DFT results

r2SCAN with HSE06 band edges run on hexagonal Ag2HfF6 in P-62m, #189, H_i center finished: transition level ε(1+/1-) measured from the VBM = 3.33 eV
r2SCAN meta-GGA run on L21 Ni2NbGa, (100) surface plane, top layer half a layer of Ni, then NbGa finished: workfunction = 4.52 eV
HSE06 hybrid DFT run on rhombohedral Ti8C5 in R-3m, #166, Ga_Ti center (3-fold site), on 1 of 16 sublattice sites finished: average DOS within approximately ±0.4 eV of the Fermi level = 0.317 states/eV per atom
r2SCAN meta-GGA run on tetragonal LaZnGeF in P4/nmm, #129 finished: plasma frequency = 1.66 eV, Fermi velocity v_F (rms) = 5.09 ×10⁵ m/s, ρ_0 × λ = 98.2 ×10⁻¹⁶ Ω m², lowest plasma frequency ω_p = 0.48 eV, plasma frequency along the direction where it is highest = 2.00 eV, ρλ product along the best axis = 67.6 ×10⁻¹⁶ Ω m²